Computed values

PBEsol gives TiWN [P3m1] a unit cell volume (Z = 1) of 35.83 Å³.
r²SCAN+rVV10 gives Hf₃NbRe₃Os [No. 99] a unit-cell volume of 134.9 Å³, a number of atoms in the cell of 8 and a volume per atom of 16.86 Å³.